DFT (PBEsol) gives Ir2 Mo1 Ni6 Rh6 W1 (space group I-42m, tetragonal) (remark: another spin order may be lower) a magnetic moment per formula unit of 1.66 μB.

r2SCAN+rVV10 predicts that K1 Mg1 Na1 Se4 Sn1 (space group I-4, tetragonal) has a magnetic moment per formula unit of 0.00 μB.

r2SCAN meta-GGA gives Ni1 Pd14 Pt1 (space group Amm2, orthorhombic) a total spin moment per formula unit of 7.14 μB.

PBEsol+SOC gives Au3 V1 (space group I4/mmm, tetragonal) (remark: not the ground state) a magnetic moment per formula unit of 2.33 μB.

r2SCAN meta-GGA predicts that antifluorite K2ReBr6 has a total spin moment of 0.00 μB/formula unit.

rVV10+SOC predicts that Co4 Rh1 (space group I4/m, tetragonal) has a net moment of 7.38 μB/formula unit.

HSE06 hybrid DFT gives As2 Ca1 Zn2 (space group P-3m1, trigonal) a magnetic moment of 0.00 μB per formula unit.

r2SCAN meta-GGA gives C1 Mn2 Zn2 (space group P-3m1, trigonal) a net magnetic moment per formula unit of 5.14 μB.

r2SCAN meta-GGA predicts that VMnPd14 (space group P4/mmm) has a total magnetic moment of 5.01 μB/formula unit.

r2SCAN meta-GGA gives Ag1 Cu3 P8 (space group Pc, monoclinic) a magnetic moment of 0.00 μB/formula unit.

r2SCAN meta-GGA predicts that F2 O5 Rb12 (space group C2/m, monoclinic) has a net magnetic moment per formula unit of 0.00 μB.

AM05 predicts that Ge1 Sn1 V1 (space group Fdd2, orthorhombic) (remark: another spin order may be lower) has a total spin moment of 0.59 μB/formula unit.

HISS gives Fe1 H1 Hf1 (space group Pmma, orthorhombic) (remark: another spin order may be lower) a net magnetic moment of 0.98 μB per formula unit.

r2SCAN meta-GGA gives Fe1 O8 Pt3 (space group P6_3mc, hexagonal) a magnetic moment of 4.00 μB/formula unit.

r2SCAN meta-GGA gives K4 O5 V2 (space group C2/c, monoclinic) a total magnetic moment of 0.00 μB/formula unit.

r2SCAN+rVV10 predicts that Zr3CO4 (space group C2/m) has a magnetic moment of 0.00 μB/formula unit.